compound; space group; functional; remark; result
Cu3Co4O7; P3m1; r2SCAN+U; -; "highest magnetic moment on any atom 2.31 μ_B; net magnetization 0.00 T; energy advantage of parallel spin alignment over the best alternative arrangement -128 meV per magnetic atom"
Mn4RhIr; P4/mmm; r²SCAN; -; "highest magnetic moment on any atom 3.77 μ_B; net magnetization 0.01 T; absolute DOS spin polarization at EF 7 %; energy advantage of parallel spin alignment over the best alternative arrangement -302 meV per magnetic atom"
Ca2TiVN4; P21/m; r²SCAN; -; "highest magnetic moment on any atom 0.49 μ_B; net magnetization 0.00 T; absolute DOS spin polarization at EF 0.00 %; energy advantage of parallel spin alignment over the best alternative arrangement -28 meV per magnetic atom"
V2OCl4; P-1; HSE06+D3; the magnetic order is undecided; "highest magnetic moment on any atom 1.50 μ_B; net magnetization 0.34 T; energy advantage of parallel spin alignment over the best alternative arrangement 0.0 meV per magnetic atom"